MgY2LaO (P4/mmm); DFT (r2SCAN); quadrupole coupling size (O): 0.735 MHz; highest NQR line (O): 0.220 MHz
Ca2(SO4)2·H2O (C2); DFT (r2SCAN); hole mass (at 19° from the normal to the ab plane): 24 m_e; hole mass (along b): 29 m_e; hole mass (at 19° from a): 33 m_e
FeNbTe3 (P21/m); DFT (r2SCAN); net moment: 0.00 μB per atom
rock-salt SrTe; hybrid DFT (HSE06); net moment: 0.00 μB per atom
C13H10BrNO2 (P-1); r2SCAN+rVV10 shifted to the HSE06 gap; onset of direct absorption at 1 per μm: 3.22 eV; theoretical onset above band gap: 0.19 eV; onset of direct absorption at 10 per μm: 3.31 eV; direct absorption at 589 nm: 0.00 per μm; efficiency of an ideal solar cell 0.5 μm thick by direct absorption: 2.7 %
AlGaB2N4 (Pm); hybrid DFT (HSE06); theoretical smallest direct gap: 5.485 eV
Ag2In2TeS3 (C2); DFT (r2SCAN); net moment: 0.00 μB per atom
CuPbKCl6 (C2); r2SCAN+rVV10; nearest neighbours (Cu–Cl): 2.29 Å; nearest neighbours (Pb–Cl): 2.62 Å; nearest neighbours (K–Cl): 3.08 Å
Fd-3m MgAl2O4(100) on Pnma CsPbBr3(010); r2SCAN+rVV10; shortest distance across: 2.29 Å
a-Zr–Te–O (11.7 at.% Zr, 21.7 at.% Te and 66.7 at.% O); r2SCAN+rVV10 (remark: a learned potential made the glass; this method failed its lab check; its conductivities tend to be low); Allen-Feldman thermal conductivity at 300 K: 0.580 W/(m K); thermal diffusivity at 300 K: 0.275 mm²/s
Lu2SrO4 (Pnma), V(O), on the 4c site with fractional coordinates (0.48, 0.25, 0.28); r2SCAN with HSE06 band edges (remark: further charges may be stable); unpaired electrons (charge +2): 0.00; unpaired electrons (charge +1): 1; unpaired electrons (charge 0): 0.00
Ca5TeSe4 (I4/m), evaluated at temperature T = 600 K; r2SCAN+rVV10; frequency below which heat is carried (50%): 56 cm-1; frequency below which heat is carried (90%): 118 cm-1
La3AsO3 (C2/m), evaluated at temperature T = 300 K; DFT (r2SCAN); median speed (heat carriers along the worst direction): 1.5 km/s; median lifetime (heat carriers along the worst direction): 9.0 ps
MoReS4 (P21/m), at 2 GPa; r2SCAN+rVV10; density of states within about 0.4 eV of the Fermi level: 0.270 states/eV per atom
Ir(111) on Zr-ended SrZrO3(101) (orthorhombic perovskite structure); r2SCAN+rVV10 (remark: this method failed a lab check: a work of adhesion's change between two substrates); work of separation: 1.53 J/m²; work of adhesion (at most twice the metal's surface energy): 1.53 J/m²; contact angle: 118 degrees
I4/mcm V5Si3(100) on P4/nmm BaZrN2(001); r2SCAN+rVV10 (remark: this method failed a lab check: work of separation); work of separation: 1.85 J/m²